Simulation summary

cubic LiMnGe (F-43m) / r2SCAN / unit cell volume 215.2 Å³ / number of formula units Z 4 / volume per atom 17.93 Å³